First-principles data

Calculations on In₃NaF₆ [Fm3̄m, no. 225] with DFT-r2SCAN yield a cell volume V (Z = 4) of 646.0 Å³. Calculations on Zr₂InSiN₅ [C2/c, no. 15] with DFT-r2SCAN yield a cell volume V (Z = 8) of 884.9 Å³. Calculations on Zn₂Au₅CuY₈ [I4/mmm, no. 139] with DFT-PBEsol yield a cell volume V of 702.7 Å³ and a number of formula units Z of 2. Calculations on Zn₆Ni₉YHo₂ [P6/mmm, no. 191] with DFT-PBE yield a cell volume V (18 atoms) of 265.5 Å³. Calculations on beta-SrSi2 [I41/amd] with PET-OMat-S (machine-learned potential) yield a cell volume V (Z = 4) of 276.5 Å³. With DFT-r2SCAN, we obtain for Ca3Ni5O12 [R3] a cell volume V (hexagonal axes) of 633.0 Å³ and a number of formula units Z of 3. Calculations on indium(III) phosphide with GFN1-xTB (tight binding) yield a cell volume V (Z = 4) of 213.3 Å³ and a volume per atom of 26.66 Å³. Calculations on Cd₂GeSiP₄ [I4̄, no. 82] with DFT-r2SCAN yield a cell volume V of 349.4 Å³, a number of formula units Z of 2 and a volume per atom of 21.84 Å³.